Calculated properties

Task: estimate the PET-MAD-S 1.6+D3(BJ) (machine-learned potential) result for cubic LiZnP (F4̄3m).
Answer: unit-cell volume (12 atoms) 181.5 Å³

Q: What does r²SCAN give for orthorhombic CaLaCu₄ (Imm2)?
A: The unit-cell volume (Z = 2) is 229.0 Å³ and the volume per atom is 19.08 Å³.

Q: What does GFN1-xTB (tight binding) give for 3C-GaP?
A: The unit-cell volume is 180.2 Å³ and the number of formula units Z is 4.

Q: What does DFT-LDA give for GeBi2Ga2Te7 (P-3m1)?
A: The unit-cell volume is 343.7 Å³ and the number of formula units Z is 1.

Task: estimate the MACE-MPA-0 (machine-learned potential) result for orthorhombic Ba₂Sr₂PdAu₃ (Pmm2).
Answer: unit-cell volume (8 atoms) 255.7 Å³

Task: estimate the GGA-PBEsol result for rhombohedral Ca₂PBr (R3̄m).
Answer: unit-cell volume (hexagonal axes, Z = 3) 314.6 Å³

Q: What does r2SCANh give for hexagonal Be₃ScN₃ (P6₃/mmc)?
A: The unit-cell volume (14 atoms) is 113.1 Å³.

Task: estimate the r²SCAN result for monoclinic Fe₂BeAs₂ (P2₁/m).
Answer: unit-cell volume 160.6 Å³ and number of formula units Z 2

Q: What does GGA-PBE give for cubic HfS₂ (Fm3̄m)?
A: The unit-cell volume (12 atoms) is 241.6 Å³ and the volume per atom is 20.14 Å³.

Task: estimate the vdW-DF2 result for Te-I.
Answer: unit-cell volume 118.9 Å³, number of atoms in the cell 3 and volume per atom 39.64 Å³

Q: What does optB86b-vdW give for orthorhombic TaMoTe₄ (Pmn2₁)?
A: The unit-cell volume (12 atoms) is 309.7 Å³ and the volume per atom is 25.81 Å³.

Task: estimate the SG4 result for rhombohedral SrLa₂SnO₆ (R3̄).
Answer: unit-cell volume (hexagonal axes) 466.7 Å³, number of atoms in the cell 30 and volume per atom 15.56 Å³

Q: What does r²SCAN give for BiGaO3 (Cm)?
A: The unit-cell volume is 130.3 Å³, the number of atoms in the cell is 10 and the volume per atom is 13.03 Å³.

Q: What does r²SCAN give for ZrHf2Ta2Co (I-4m2) (remark: doubtful)?
A: The unit-cell volume (24 atoms) is 455.0 Å³.

Task: estimate the GGA-PBE result for hexagonal ScNi₃Si₂ (P6/mmm).
Answer: unit-cell volume (Z = 1) 79.32 Å³ and volume per atom 13.22 Å³

Task: estimate the GGA-PBEsol result for monoclinic Si₂Ge₃C (Cm).
Answer: unit-cell volume 207.7 Å³ and number of formula units Z 2

Q: What does r2SCAN+SOC give for trigonal BaCaCd₂Ag₂ (P3̄m1)?
A: The unit-cell volume (6 atoms) is 168.2 Å³.

Task: estimate the r²SCAN result for rhombohedral In₂BiTe (R3̄m).
Answer: unit-cell volume (hexagonal axes) 364.3 Å³, number of atoms in the cell 12 and volume per atom 30.36 Å³

Task: estimate the r²SCAN result for ThGa (Pm-3m).
Answer: unit-cell volume (Z = 1) 50.55 Å³ and volume per atom 25.28 Å³

Task: estimate the r²SCAN result for orthorhombic WMoIrAg (Pmm2).
Answer: unit-cell volume 124.2 Å³ and number of atoms in the cell 8

Q: What does r2SCAN+rVV10 give for orthorhombic Zn₂AlPS₂ (Imm2)?
A: The unit-cell volume (Z = 2) is 236.2 Å³.

Q: What does HSE give for Ta2NbSi (Ama2)?
A: The unit-cell volume is 264.8 Å³, the number of formula units Z is 4 and the volume per atom is 16.55 Å³.

Q: What does r²SCAN give for orthorhombic RbNp₂F₇ (Cmmm)?
A: The unit-cell volume (Z = 2) is 402.8 Å³.

Task: estimate the DFT-LDA result for rhombohedral ZrS₂ (R3̄m).
Answer: unit-cell volume (hexagonal axes, Z = 9) 573.8 Å³